Simulation summary

a dielectric-dependent hybrid + spin-orbit coupling predicts that the PbHf0.75Ge0.25O3–PbHfO3 heterointerface, pseudomorphic on PbHfO3(001) (remark: this method failed a lab check: barrier for electrons) has an electron barrier from the first layer into the second of 0.222 eV. r²SCAN+rVV10 gives Er2ZnS4 [Pnma] a formation energy of -1.99 eV/atom.